Computed values

Formula; Symmetry; Method; Remark; Result; experimental value
Bi2In2La; Cmcm; r²SCAN+rVV10; -; crystal density 8.85 g/cm3; -
SSc2Se; R3m; DFT (r2SCAN); -; "crystal density 4.39 g/cm3; formation energy ΔEcp relative to the most competing phases 39 meV per atom; cohesive energy (E_coh) 5.36 eV per atom; density of states at the Fermi level 0.14 per eV per atom"; -
Fe3GaGe2; P6/mmm; DFT (r2SCAN); -; "crystal density 7.29 g/cm3; formation energy ΔEcp relative to the most competing phases 1 meV per atom; cohesive energy (E_coh) 4.18 eV per atom; density of states at the Fermi level 0.30 per eV per atom"; -
Y2RuIr; P4/mmm; DFT (r2SCAN); -; "crystal density 9.93 g/cm3; formation energy ΔEcp relative to the most competing phases 52 meV per atom; cohesive energy (E_coh) 6.01 eV per atom; density of states at the Fermi level 0.44 per eV per atom"; -
CuScSeS; P3m1; DFT (r2SCAN); -; "crystal density 4.62 g/cm3; formation energy ΔEcp relative to the most competing phases 15 meV per atom; cohesive energy (E_coh) 4.73 eV per atom"; -
AuPrTe2; Pbcm; r²SCAN+rVV10; -; "crystal density 8.57 g/cm3; formation energy ΔEcp relative to the most competing phases 25 meV per atom"; -
amorphous Al34Hf34Y32 oxynitride with 32% N; -; r²SCAN+rVV10; a learned potential made the glass; "mass per unit volume 6.295 g/cm3; Young's modulus 142.241 GPa; ⟨CN_cation⟩ 5.351; average bond length 2.114 Å; formation energy E_f -2.919 eV per atom"; -
Bi2Mg5Sb8; I4122; r²SCAN+rVV10; -; "crystal density 5.38 g/cm3; formation energy ΔEcp relative to the most competing phases 67 meV per atom; cohesive energy (E_coh) 2.65 eV per atom"; -
BaO3Sn; Cmcm; DFT (r2SCAN); -; "crystal density 6.939 g/cm3; avg. NN distance rNN 2.222 Å; lattice parameter a 3.251 Å; cell parameter along the b axis 11.32 Å; unit-cell parameter c 7.905 Å; Ba–neighbour distance averaged over the 8 closest atoms 2.743 Å"; BaO3Sn (perovskite type, Pm-3m): density = 7.232 g/cm³ (X-ray cell volume)
As3LuO9; Cc; r²SCAN+rVV10; -; "crystal density 4.56 g/cm3; formation energy ΔEcp relative to the most competing phases 72 meV per atom; cohesive energy (E_coh) 4.82 eV per atom"; -
CsTlHg2Sb2; P-3m1; DFT (PBEsol); -; "crystal density 7.901 g/cm3; avg. NN distance rNN 3.113 Å; lattice parameter a 4.850 Å; unit-cell parameter c 10.13 Å; average nearest-neighbor distance at the 3-coordinate Hg site 2.807 Å"; -
AlCo2Fe2; I4/mmm; DFT (r2SCAN); -; "crystal density 7.44 g/cm3; formation energy ΔEcp relative to the most competing phases 21 meV per atom; cohesive energy (E_coh) 4.78 eV per atom; density of states at the Fermi level 0.33 per eV per atom"; -